Simulation summary

crystal; symmetry; method; closest Nb–F contact distance [angstrom]; closest Sr–F contact distance [angstrom]
SrNbF6; C2; r2SCAN; 1.97; 2.41